{"compound": "CsBaBr3", "space_group": "No. 62", "method": "MACE-MPA-0 (machine-learned potential)", "volume of the conventional unit cell [Å³]": 875.8, "number of atoms in the cell": 20}
{"compound": "V4WIr5", "space_group": "No. 123", "method": "PET-OMat-S (machine-learned potential)", "cell volume [Å³]": 141.7, "number of atoms in the cell": 10, "volume per atom [Å³]": 14.17}
{"compound": "ScPt3Ge", "space_group": "No. 99", "method": "HISS", "cell volume (Z = 1) [Å³]": 89.52, "volume per atom [Å³]": 17.90}
{"compound": "Cs4Li4Cu2Ga2Se5S3", "space_group": "C2", "method": "DFT (r2SCAN)", "cell volume (80 atoms) [Å³]": 2010}
{"compound": "ZrSn2", "space_group": "No. 140", "method": "vdW-DF2", "unit-cell volume (Z = 4) [Å³]": 353.2}
{"compound": "InGa2P3", "space_group": "No. 36", "method": "DFT-PBEsol", "cell volume V [Å³]": 521.9, "number of formula units Z": 4, "volume per atom [Å³]": 21.75}
{"compound": "CuAgBiO3", "space_group": "No. 7", "method": "DFT-PBEsol", "unit cell volume [Å³]": 335.0, "number of atoms in the cell": 24}
{"compound": "Cs2NaAs7", "space_group": "No. 4", "method": "r²SCAN+rVV10", "cell volume [Å³]": 658.2, "number of formula units Z": 2}